DFT results

NaLi6Au5 in No. 71 / r2SCAN / bulk modulus B0 46 GPa
KCaScCl6 in No. 163 / r2SCAN+rVV10 / bulk modulus B0 19 GPa
CaGa2Cl8 in C2/m / r2SCAN+rVV10 / bulk modulus B0 11 GPa
Y5As4S in No. 71 / r2SCAN / bulk modulus B0 84 GPa